Computed values

rutile ZnF2, scandium replacing zinc by r²SCAN with HSE06 band edges (remark: further charges may be stable) => emission width at 300 K (hole capture at charge 0) 0.77 eV
tetragonal Cu2GaGe3 in P-4m2, tetragonal by PBEsol => resistivity times mean free path, ρλ (along c) 9.312 10⁻¹⁶ Ω m²
monoclinic Cs2CdV2O6Cl2 in Cm, monoclinic by r²SCAN => highest polar longitudinal frequency 1017 cm-1
orthorhombic Ge2O3(SO4) in Pmn21, orthorhombic by r²SCAN+rVV10 => energy above hull 106 meV/atom, cohesive energy 4.66 eV/atom, density 3.42 g/cm³
FeNi2CuN in P4/mmm by r²SCAN => reflectance (450 nm) 43 %, reflectance (550 nm) 45 %, reflectance (633 nm) 50 %, reflectance (650 nm) 52 %
KOH·H2O in P21/c by r²SCAN => electron mass (along b) 0.47 m_e, electron mass (at 3° from c) 0.49 m_e, electron mass (at 3° from the normal to the bc plane) 0.51 m_e
tetragonal BaCu2V2O8 in I-42d, tetragonal by r²SCAN => vibrational free energy (50 K) 68 meV/atom, vibrational free energy (100 K) 66 meV/atom, vibrational free energy (200 K) 55 meV/atom, vibrational free energy (298 K) 37 meV/atom, vibrational free energy (600 K) -55 meV/atom, vibrational free energy (1000 K) -231 meV/atom
monoclinic Ga(SO4)F in C2/c, monoclinic, at T = 300 K by r²SCAN => cubic forces at classical thermal displacements percent of harmonic 13, four phonon percent of heat carrying phonons scattering 20, tunnelling percent of conductivity 7
CaFeAmO4 in Cmc21 by r²SCAN+U => magnetisation 0.78 T
rhombohedral Sr2Pt3Ge in R-3m, rhombohedral by r²SCAN => resistivity times mean free path along worst axis 17.0 ×10⁻¹⁶ Ω m²
Zr2Co3 in Cmce by r²SCAN => largest spin moment within a sphere 1.77 μB, best other order less best altermagnet -61 meV per magnetic atom
3C-SiC in F-43m, cubic, silicon–carbon divacancy by r²SCAN => transition level above valence band (+1/0) 0.73 eV, transition level above valence band (0/-1) 1.71 eV
chalcopyrite BeSiAs2 by HSE06+SOC => undoped conductivity over relaxation time (900 K) 0.00067 ×10¹⁸ per Ω m s
Al(111)/YF3(001) interface by r²SCAN+rVV10 (remark: this method failed a lab check: a work of adhesion's change between two substrates) => work of separation 0.57 J/m², work of adhesion (at most twice the metal's surface energy) 0.57 J/m², contact angle 117 degrees
Ca6Au5Sn in Immm by r²SCAN => permittivity at 633 nm (ε1) -10, permittivity at 633 nm (ε2) 5.6
NiSi on CdS(000-1) by r²SCAN => interface energy 1.35 J/m²
rhombohedral CuGeAsS in R3m, rhombohedral, at T = 600 K by r²SCAN => lattice thermal conductivity (a) 6.6 W/(m K), lattice thermal conductivity (b) 6.6 W/(m K), lattice thermal conductivity (c) 5.6 W/(m K)
orthorhombic AsN2F5 in Immm, orthorhombic by LDA => theoretical smallest direct gap 4.357 eV
monoclinic AgNb(PO4)2 in C2/m, monoclinic, negative charge carriers (e⁻) by r²SCAN+SOC => highest power factor over relaxation time (300 K) 12 ×10¹⁰ W/(m K² s), highest power factor over relaxation time (600 K) 23 ×10¹⁰ W/(m K² s), highest power factor over relaxation time (900 K) 29 ×10¹⁰ W/(m K² s)
HfMnFeAl in F-43m by r²SCAN+SOC => orbital moments (spins along a, Hf) -0.024 μB, orbital moments (spins along a, Mn) -0.020 μB, orbital moments (spins along a, Fe) 0.037 μB
monoclinic Ti6Pt5Zn in C2/m, monoclinic by r²SCAN => volume 15 Å³ per atom
SrZrWO6 in P-31c, electrons by r²SCAN+SOC (remark: The electrons are so heavy that they may hop rather than move in bands, which the calculation assumes) => Seebeck coefficient at 900 K (doping 1e+18 per cm³) -832 μV/K, Seebeck coefficient at 900 K (doping 1e+19 per cm³) -634 μV/K, Seebeck coefficient at 900 K (doping 1e+20 per cm³) -435 μV/K, Seebeck coefficient at 900 K (doping 1e+21 per cm³) -238 μV/K
CrB-type MnB(101) slab by r²SCAN => surface energy 2.5 J/m²
monoclinic CuInTeS in Cc, monoclinic by r²SCAN => band gap at 300 K in r2SCAN+rVV10 0.39 eV